Computed values

Compound & Symmetry & Functional & Conventional cell volume (Z = 1) [Å³] & Volume per atom [Å³] \\
\hline
Ti$_8$Ni$_3$Ag & P4/mmm, no. 123 & PBEsol & 177.1 & 14.76 \\